Computed values

Within r²SCAN, La2Ir2Cu [Immm, #71] is found to have a plasma frequency ωp of 4.1 eV, an RMS Fermi speed of 0.49 ×10⁶ m/s, an Allen–Dynes logarithmically averaged phonon energy of 7.4 meV, a λ-weighted rms phonon frequency √⟨ω²⟩ of 9.4 meV, a λ⟨ω²⟩ of 57 meV² and a median phonon energy weighted by α²F(ω)/ω of 7.5 meV.
SmAsTe [Pnma] was studied in r²SCAN+rVV10, where its electron effective mass along b equals 0.19 m0, its effective electron mass in the c direction equals 0.20 m0 and its electron effective mass along the a axis equals 0.21 m0.
Within rVV10, FeC2N2SeS [Cm, #8] (remark: not the ground state) is found to have a formation energy referenced to the C2/m phases of FeC2N2S2 and FeC2N2Se2 of 1.640 meV/atom and a Poisson's ratio (Voigt–Reuss–Hill average) of 0.299.
spinel Co3S4 was studied in vdW-DF3-opt2, where its m_spin(Co) equals 0.00 μB.
Within r²SCAN, Y3NiPd2 [P21/m, #11] is found to have a spectral reflectance R(λ) at 450 nm of 48 %, a spectral reflectance R(λ) at 550 nm of 53 %, a spectral reflectance R(λ) at 633 nm of 55 % and a spectral reflectance R(λ) at 650 nm of 55 %.
Within r²SCAN and r²SCAN+rVV10, LaBiSe3 [P21/m, #11] is found to have an ωLO,max of 223 1/cm.
LaTaON2 [Fmmm] was studied in HSE06 with spin–orbit coupling, where its undoped Seebeck coefficient α at 900 K (scattering rate ∝ DOS) equals -794 μV/K.
Ca3Pd2 [R-3, #148] was studied in r²SCAN, where its mean Ca Bader volume equals 16.6 Å3 and its mean Pd Bader volume equals 39.8 Å3.